First-principles data

Task: estimate the r2SCAN + SOC result for TaNiIrGa (I-4m2).
Answer: spin contribution to the magnetization 0.21 T

Q: What does r2SCAN + SOC give for Cr₄InAlC₂ (P6̄m2, #187)?
A: The spin contribution to the magnetization is 0.06 T.

Task: estimate the r2SCAN + SOC result for RuPd₂Pt₈ (C2/m, #12).
Answer: spin contribution to the magnetization 0.35 T

Task: estimate the r2SCAN + SOC result for Ti₂V₂O₇ (P1, #1).
Answer: spin contribution to the magnetization 0.35 T

Q: What does r2SCAN + SOC give for YNi₄Pd (F4̄3m, #216)?
A: The spin contribution to the magnetization is 0.28 T.

Q: What does r2SCAN + SOC give for La₃Ni₈Rh (R3̄m, #166)?
A: The spin contribution to the magnetization is 0.11 T.

Task: estimate the r2SCAN + SOC result for barium ferrite (P6₃/mmc, #194).
Answer: spin contribution to the magnetization 0.66 T
As measured, it has a saturation magnetisation of 0.478 T (hexagonal).

Task: estimate the r2SCAN + SOC result for Fe6Co (R-3).
Answer: spin contribution to the magnetization 2.54 T

Q: What does r2SCAN + SOC give for ZrMn₂Ga₅ (I4/mmm, #139)?
A: The spin contribution to the magnetization is 0.58 T.

Q: What does r2SCAN + SOC give for Co₃Pt₂ (Fdd2, #43)?
A: The spin contribution to the magnetization is 1.23 T.

Task: estimate the r2SCAN + SOC result for Ni2Pd4Cu3 (C2/m).
Answer: spin contribution to the magnetization 0.23 T

Q: What does r2SCAN + SOC give for Cr₃Ir₅ (Amm2, #38)?
A: The spin contribution to the magnetization is 0.12 T.